First-principles data

We ran r2SCAN+rVV10 on trigonal MnTe₅Zn₄ (space group P3m1, #156) and found that its atomic volume is 29 Å3/atom.
When orthorhombic AgGa₂Mg₅ (space group Pbam, #55) is calculated with r²SCAN, the CIE 1976 lightness is 92, the a* value is 0.00, the colour coordinate b* is 1 and the CIELAB chroma is 1.
When a cubic Xe(100)/orthorhombic BaCeO₃(010) stack is calculated with r2SCAN+rVV10 with HSE06 band edges, the valence band offset (film relative to the substrate) is -2.75 eV and the conduction band offset (film relative to the substrate) is 0.323 eV.
When CrRh2Ir (space group Ama2) is calculated with r²SCAN, the Cr-3d N(EF) per eV per Cr atom is 1.05, the Rh-4d N(EF) per eV per Rh atom is 0.86 and the Ir-5d N(EF) per eV per Ir atom is 0.69.
When negative charge carriers (e⁻) in rhombohedral GaInO₃ (space group R3̄, #148) is calculated with HSE06 + spin-orbit coupling, the maximum power factor divided by relaxation time at 300 K is 2.0 ×10¹⁰ W/(m K² s), the maximum power factor divided by relaxation time at 600 K is 5.5 ×10¹⁰ W/(m K² s) and the maximum power factor divided by relaxation time at 900 K is 9.9 ×10¹⁰ W/(m K² s).
We ran r2SCAN with HSE06's shift on non-crystalline boron magnesium silicon oxide (B₀.₅₄Mg₀.₃₄Si₀.₁₂O₁.₃₉) (remark: a learned potential made the glass) and found that its calculated E_Tauc is 6.656 eV and its refractive index at a wavelength of 633 nm is 1.554.
We ran r2SCAN and HSE06 on monoclinic AgBaF₆Zn (space group C2, #5) and found that its highest longitudinal piezoelectric constant e is 0.50 C/m2 and its hydrostatic piezoelectric strain coefficient (magnitude) is 3.8 pC/N.
We ran GGA-PBEsol on trigonal Co₂Rh₃Ru (space group P3m1, #156) and found that its net spin moment is 0.5 μB per atom.
We ran r²SCAN on orthorhombic Ag₅La₃ (space group Fdd2, #43) and found that its density of electronic states at εF is 0.74 per eV per atom.
We ran DFT-LDA on a neutral vacant silver site (VAg) (site 4 of 7) in orthorhombic Ag₁₄GaSn (space group Amm2, #38) (32-atom host supercell) and found that its D(E) averaged from about 0.4 eV below to about 0.4 eV above EF is 0.294 states/eV per atom.
We ran r2SCAN+rVV10 with HSE06 band edges on aluminum substituting for zinc (AlZn) in tetragonal CdMgTe₄Zn₂ (space group I4̄2m, #121) (at the chemical potential limit most favorable to the defect) and found that its formation energy for EF in the middle of the band gap is 0.08 eV.
When monoclinic Ca₅SnTe₆ (space group C2/m, #12) is calculated with r2SCAN+rVV10, the effective mass of holes at 15° to the bc-plane normal is 0.96 mₑ, the hole eff. mass (b direction) is 1.8 mₑ and the hole eff. mass (15° from c) is 2.4 mₑ.
When rhombohedral BaIn₄IrPd₂ (space group R3̄m, #166) is calculated with r²SCAN, the G-modulus is 30.2 GPa, the elastic modulus is 79.1 GPa, the Poisson's ratio ν is 0.31, the density is 8.92 g/cc, the B is 64.9 GPa and the universal anisotropy index (5G_V/GR + KV/KR − 6) is 2.4.
When tetragonal BCuInIr₂ (space group P4/mmm, #123) is calculated with r²SCAN, the calculated band gap with SOC is 0.00 eV.
When rhombohedral CuLa (space group R3̄m, #166) is calculated with vdW-DF2, the atomic volume is 28 Å3/atom.
We ran HSE06 + spin-orbit coupling on p-type conduction in triclinic Na₃BiO(OH)₄·2H₂O (space group P1̄, #2) (remark: The holes are so heavy that they may hop rather than move in bands, which the calculation assumes) and found that its maximum power factor divided by relaxation time at 300 K is 4.6 ×10¹⁰ W/(m K² s), its maximum power factor divided by relaxation time at 600 K is 6.6 ×10¹⁰ W/(m K² s) and its maximum power factor divided by relaxation time at 900 K is 8.1 ×10¹⁰ W/(m K² s).